Simulation summary

NbMn$_3$Pt$_{12}$ [P4/mmm, tetragonal] by r²SCAN -> g(E$_F$) 0.64 per eV per atom